Calculations on InAlPSb in R3m (+2% biaxial strain in the (0001) plane) with DFT-r2SCAN yield a lowest optical phonon at the zone centre (negative if imaginary) of 55.16 cm⁻¹.